First-principles data

| crystal | symmetry | method | remark | highest zone-center phonon [cm-1] |
|---|---|---|---|---|
| Ag2PbSiS2Se2 | Fmm2 | r2SCAN | without LO-TO splitting | 502 |